Computed values

| compound | symmetry | case | theory | peak p-type ZT at 600 K with the lattice thermal conductivity scaled from 300 K |
|---|---|---|---|---|
| Br₂CeO | P6₃/mmc | - | derived from AMSET without the carriers' screening of phonons (r2SCAN's bands fitted to HSE06's, with spin-orbit coupling), and from the phonons' Boltzmann equation (r2SCAN+rVV10) | 0.14 |
| diamond cubic elemental silicon | - | temperature: 300 | derived from AMSET without the carriers' screening of phonons (r2SCAN's bands fitted to HSE06's, with spin-orbit coupling), and from the phonons' Boltzmann equation (r2SCAN) | 0.089 |